First-principles data

[r2SCAN meta-GGA] AgBi₂TaO₆ (P2₁/c): electron effective mass m* = 0.47 m_0
[r2SCAN+rVV10] Ca2EuSbBr3 (P4/mmm): electron effective mass m* = 0.43 m_0
[r2SCAN meta-GGA] Pb₃Ge₄S₃Se₄ (R3m): electron effective mass m* = 0.31 m_0
[GGA-PBEsol] AlIn3SnO8 (Cm): electron effective mass m* = 0.25 m_0
[r2SCAN meta-GGA] Bi₆TiV₂O₁₆ (C2): electron effective mass m* = 1.90 m_0
[GGA-PBEsol] Mg₂Cd₂ZnS₅ (R3m): electron effective mass m* = 0.26 m_0
[r2SCAN+rVV10] KNa₂HfCl₈ (P2/m): electron effective mass m* = 0.36 m_0
[HSE06 hybrid DFT] GeSc₂Te₄ (I4̄): electron effective mass m* = 0.72 m_0
[r2SCAN meta-GGA] K₃Al₂(PO₄)₃ (Pna2₁): electron effective mass m* = 0.55 m_0
[r2SCAN+rVV10] Na2Pd(OH)6 (P-3): electron effective mass m* = 1.80 m_0
[r2SCAN+rVV10] RbBiIn₂Br₆ (R3): electron effective mass m* = 1.70 m_0
[r2SCAN meta-GGA] Pa₂H₄Te₃ (C2/m): electron effective mass m* = 7.60 m_0
[r2SCAN+rVV10] Rb₂TeS₂ (Cmc2₁): electron effective mass m* = 0.61 m_0
[r2SCAN meta-GGA] V₄O₅(AsO₄)₂ (P1): electron effective mass m* = 2.70 m_0
[r2SCAN meta-GGA] La₂(CN₂)₃ (C2/m): electron effective mass m* = 0.95 m_0
[r2SCAN+U+rVV10] Cs₂PbFeCl₆ (Immm): electron effective mass m* = 2.60 m_0
[r2SCAN meta-GGA] KLi₂Sb₃S₆ (C2/m): electron effective mass m* = 0.41 m_0
[vdW-DF-cx] BaCaNH (P63mc), +2.4% uniaxial strain along [0001]: electron effective mass m* = 3.15 m_0
[r2SCAN+U] Na₂MoReO₆ (P2₁/c): electron effective mass m* = 2.30 m_0
[HSE06 hybrid DFT] PbBi₂S₄ (R3̄m): electron effective mass m* = 0.23 m_0
[HSE06 hybrid DFT] Sn2Sb2O4ICl (Amm2): electron effective mass m* = 0.39 m_0
[HSE06 hybrid DFT] CaMg₅As₄ (P3̄m1), under biaxial strain of -1% in the (0001) plane: electron effective mass m* = 0.33 m_0
[r2SCAN+rVV10] Ag₂CdGeTeSe₃ (Cm): electron effective mass m* = 0.07 m_0
[r2SCAN+U] MnGa₄O₈ (C2/m): electron effective mass m* = 8.80 m_0
[r2SCAN meta-GGA] weberite-type Sm₃TaO₇ (Cmcm): electron effective mass m* = 2.00 m_0
[r2SCAN meta-GGA] Li₂TlAsI₆ (R3̄) (remark: doubtful): electron effective mass m* = 0.55 m_0
[r2SCAN+rVV10] C₁₀H₁₂ClNO₂ (P1̄): electron effective mass m* = 5.10 m_0
[r2SCAN+rVV10] Cs₃TiCl₇ (P4/mbm): electron effective mass m* = 11.00 m_0
[SCAN] ScAlO₃ (R3̄): electron effective mass m* = 3.92 m_0
[r2SCAN meta-GGA] CsKTeF₆ (P3): electron effective mass m* = 1.50 m_0
[PBEsol+D3] Ca2SOCl2 (C2): electron effective mass m* = 0.76 m_0
[AK13] RbCaH3 (Pm-3m), +1.6% biaxial strain in the (001) plane (remark: doubtful): electron effective mass m* = 0.91 m_0